(010)-oriented AlZrSc<sub>3</sub>Si<sub>2</sub>Te surface (space group Cmcm, orthorhombic) by r2SCAN+rVV10 → surface energy 0.27 J/m²
Pt5Si3 (space group C2/m), (20-1) surface by r²SCAN → surface energy 1.34 J/m²
(11-20)-oriented Be<sub>4</sub>GeSi<sub>2</sub>BC<sub>3</sub>N surface (space group R3m, rhombohedral) by r²SCAN → surface energy 2.10 J/m²
silver monoiodide (AgI) (space group P-3m1, trigonal), (10-12) face by r2SCAN+rVV10 → surface energy 0.20 J/m²
La4MgCo (space group F-43m), (110) surface, ending in 2 La (out of 5 La) over Co, 3 La (out of 5 La) and Mg by r²SCAN → surface energy 0.86 J/m²
(110)-oriented Be<sub>3</sub>Ca<sub>3</sub>Te<sub>2</sub>O<sub>12</sub> surface (space group Ia-3d, cubic) by r²SCAN (remark: may be polar) → surface energy 1.30 J/m²
(0001)-oriented ordered Hf<sub>0.75</sub>Zr<sub>0.25</sub>N surface (space group P6<sub>3</sub>/mmc, hexagonal), top layer a half layer of Hf, then N by r²SCAN → surface energy 2.78 J/m²
(100)-oriented AgAuMg<sub>2</sub>Ba surface (space group I4mm, tetragonal), 6.7 Å film by LDA (remark: doubtful: it includes the strain energy of another functional's geometry) → surface energy 0.98 J/m²
(100)-oriented Sn<sub>2</sub>Te<sub>5</sub> surface (space group C2/m, monoclinic), 11.7 Å film by r²SCAN → surface energy 0.08 J/m²
(10-11)-oriented SrAs<sub>2</sub>O<sub>6</sub> surface (space group P-31m, trigonal), top layer 2 O, then As by r²SCAN → surface energy 0.74 J/m²
Zn3BeSe4 (space group I-42m), (001) surface, ending in half a plane of Zn over 2 Se by r²SCAN → surface energy 0.68 J/m²
Cs3SnTe3 (space group C2/c), (010) surface by r²SCAN → surface energy 0.17 J/m²
Zr5Te4 (space group I4/m), (001) surface, 7.6 Å film by SevenNet-l3i5 (machine-learned potential) → surface energy 0.90 J/m²
(11-20)-oriented GaTi<sub>2</sub>C MAX phase surface (space group P6<sub>3</sub>/mmc, hexagonal), 4.6 Å film by PET-MAD-S 1.6 (machine-learned potential) → surface energy 2.54 J/m²
(02-1)-oriented WY<sub>2</sub>Ca<sub>4</sub>O<sub>8</sub>F<sub>4</sub> surface (space group P-1, triclinic) by r2SCAN+rVV10 → surface energy 0.91 J/m²
Sc2V3O8 (space group C2/m), (100) surface, 9.9 Å film by HSE06 (remark: doubtful: it includes the strain energy of another functional's geometry) → surface energy 1.69 J/m²
(100)-oriented TiNdLiO<sub>4</sub> surface (space group P4/nmm, tetragonal) by r²SCAN → surface energy 1.03 J/m²
Ba4P2S (space group Cc), (130) surface by r2SCAN+rVV10 (remark: may be polar) → surface energy 0.70 J/m²
(010)-oriented ZrSnS<sub>3</sub> surface (space group Pnma, orthorhombic), 5.5 Å film by LDA (remark: doubtful: it includes the strain energy of another functional's geometry) → surface energy 0.73 J/m²
(110)-oriented Ir<sub>17</sub>MnMg<sub>36</sub> surface (space group P4/mmm, tetragonal) by r²SCAN → surface energy 1.54 J/m²
(130)-oriented Co<sub>3</sub>Fe<sub>8</sub>TiHo surface (space group Imm2, orthorhombic) by r²SCAN → surface energy 2.24 J/m²
(110)-oriented beta-dinickel diphosphate surface, top layer 2 O, then Ni by r2SCAN+U → surface energy 0.61 J/m²
(103)-oriented Y<sub>2</sub>TeS<sub>2</sub> surface (space group Immm, orthorhombic) by r2SCAN+rVV10 → surface energy 0.63 J/m²
Y3CTe (space group Cmcm), (011) surface by r²SCAN → surface energy 0.89 J/m²
IrAlSi6 (space group R-3), (02-21) surface by r²SCAN → surface energy 0.16 J/m²
(11-1)-oriented PdZn<sub>15</sub>O<sub>16</sub> surface (space group P1, triclinic) by r²SCAN → surface energy 1.06 J/m²
ZrNb2WN4 (space group P3m1), (11-20) surface, 7.4 Å film by r2SCAN+SOC (remark: doubtful: it includes the strain energy of another functional's geometry) → surface energy 2.28 J/m²
(210)-oriented beta-selenious anhydride surface by r2SCAN+rVV10 (remark: perhaps lowered by a distortion) → surface energy 0.42 J/m²
(011)-oriented PbAl<sub>3</sub>CdAs<sub>5</sub> surface (space group P1, triclinic) by r²SCAN (remark: may be polar) → surface energy 0.71 J/m²
(110)-oriented Ru<sub>3</sub>Nb<sub>5</sub> surface (space group Im-3m, cubic) by r²SCAN → surface energy 2.38 J/m²
(110)-oriented BiScSe surface (space group P4/nmm, tetragonal), 10.8 Å film by PBEsol → surface energy 0.44 J/m²
(100)-oriented Pt<sub>4</sub>La<sub>4</sub>Sr surface (space group I4/m, tetragonal), 4.8 Å film by SevenNet-l3i5 (machine-learned potential) → surface energy 0.50 J/m²